Calculated properties

MgCoGe in P4/nmm ((001) biaxial strain, ε = -0.75%) was studied in PET-OMAD-S (machine-learned potential), where its frequency of the lowest Γ-point optical mode (negative values denote imaginary frequencies) equals 139.4 cm^-1.
Within DFT-HSE06, ordered WGe0.5Si1.5 in P4/mmm is found to have a frequency of the lowest Γ-point optical mode (negative values denote imaginary frequencies) of 136.7 cm^-1.
chalcopyrite ZnGeSb2 in I-42d ((001) biaxial strain, ε = +3%) was studied in DFT-PBEsol, where its frequency of the lowest Γ-point optical mode (negative values denote imaginary frequencies) equals 48.94 cm^-1.
Within DFT-PBEsol, Cd3SSe2 in Imm2 is found to have a frequency of the lowest Γ-point optical mode (negative values denote imaginary frequencies) of 41.27 cm^-1, a lattice thermal conductivity (κ_xx + κ_yy + κ_zz)/3 at 300 K of 8.938 W/(m K) and an orientation-averaged phonon thermal conductivity at 300 K for isotopically pure material of 9.228 W/(m K).
Within DFT-HSE06, TaGa2Al in I4/mmm is found to have a frequency of the lowest Γ-point optical mode (negative values denote imaginary frequencies) of 123.0 cm^-1.
CdCu2SiS4 in Pmn2_1 was studied in DFT-PBEsol, where its frequency of the lowest Γ-point optical mode (negative values denote imaginary frequencies) equals 49.43 cm^-1.
MnWC2 in P6_3/mmc was studied in SevenNet-0 (machine-learned potential), where its frequency of the lowest Γ-point optical mode (negative values denote imaginary frequencies) equals 68.95 cm^-1.
Within DFT-HSE06, InTl2 in I4/mmm is found to have a frequency of the lowest Γ-point optical mode (negative values denote imaginary frequencies) of 30.53 cm^-1.
Within DFT-PBEsol, K3OI in Pm-3m is found to have a frequency of the lowest Γ-point optical mode (negative values denote imaginary frequencies) of 67.60 cm^-1.
PbSi4C2Ge3 in Imm2 was studied in DFT-PBEsol, where its frequency of the lowest Γ-point optical mode (negative values denote imaginary frequencies) equals 51.04 cm^-1.
Within DFT-r2SCAN, MgNbCo2 in P4/mmm (fixed MgNbPt2 cell) is found to have a frequency of the lowest Γ-point optical mode (negative values denote imaginary frequencies) of 66.47 cm^-1.
Na2CuPS4 in I-42m was studied in HSEsol, where its frequency of the lowest Γ-point optical mode (negative values denote imaginary frequencies) equals 71.15 cm^-1.
Within DFT-r2SCAN, yttrium oxytelluride in I4/mmm ((110) biaxial strain, ε = -1.6%) is found to have a frequency of the lowest Γ-point optical mode (negative values denote imaginary frequencies) of 67.99 cm^-1, a lattice thermal conductivity (κ_xx + κ_yy + κ_zz)/3 at 300 K of 5.433 W/(m K), a κ_lat ⊥ c at 300 K of 7.063 W/(m K) and an orientation-averaged phonon thermal conductivity at 300 K for isotopically pure material of 5.469 W/(m K).
Within r2SCAN+D3(BJ)-ATM, Mg3ZnTe4 in P-43m is found to have a frequency of the lowest Γ-point optical mode (negative values denote imaginary frequencies) of 56.49 cm^-1, an average high-frequency dielectric constant of 5.570, an orientationally averaged refractive index in the long-wavelength limit of 2.360 and a linear birefringence (e-ray index minus o-ray index) of 0.000.
Within DFT-PBEsol, Al3PAsSb in C222 (-2% uniaxial strain along [010]) is found to have a frequency of the lowest Γ-point optical mode (negative values denote imaginary frequencies) of 69.71 cm^-1, a lattice thermal conductivity (κ_xx + κ_yy + κ_zz)/3 at 300 K of 21.09 W/(m K) and an orientation-averaged phonon thermal conductivity at 300 K for isotopically pure material of 21.33 W/(m K).
β-PbO2 in P42/mnm (+1% biaxial strain in the (110) plane) was studied in SG4, where its frequency of the lowest Γ-point optical mode (negative values denote imaginary frequencies) equals 39.87 cm^-1.
Within rVV10, Sb2S2Se in R-3m ((0001) biaxial strain, ε_∥ = -2.25%, ε_⊥ = 0) is found to have a frequency of the lowest Γ-point optical mode (negative values denote imaginary frequencies) of 55.53 cm^-1.
chromium disilicide in Fddd ((001) biaxial strain, ε = +1%) was studied in DFT-PBEsol, where its frequency of the lowest Γ-point optical mode (negative values denote imaginary frequencies) equals 180.1 cm^-1.
Within EAM (force field), CuAg8 in I4/mmm is found to have a frequency of the lowest Γ-point optical mode (negative values denote imaginary frequencies) of 86.02 cm^-1.
RbUF6 in R-3 was studied in DFT-r2SCAN (remark: doubtful), where its frequency of the lowest Γ-point optical mode (negative values denote imaginary frequencies) equals 72.45 cm^-1.
zinc zirconate in R3c was studied in rigid-ion Morse (force field), where its frequency of the lowest Γ-point optical mode (negative values denote imaginary frequencies) equals 120.4 cm^-1.
Within SevenNet-l3i5 (machine-learned potential), AsAuF6 in Fm-3m is found to have a frequency of the lowest Γ-point optical mode (negative values denote imaginary frequencies) of -54.62 cm^-1.
Within PET-OMAD-S (machine-learned potential), NbTi2Ru3 in P4/mmm (fixed ZrTi2Ru3 cell) is found to have a frequency of the lowest Γ-point optical mode (negative values denote imaginary frequencies) of 98.11 cm^-1.
antifluorite magnesium methanide ((110) biaxial strain, ε = +0.75%) was studied in DFT-r2SCAN, where its frequency of the lowest Γ-point optical mode (negative values denote imaginary frequencies) equals 371.0 cm^-1, its average high-frequency dielectric constant equals 7.848 and its orientationally averaged refractive index in the long-wavelength limit equals 2.801.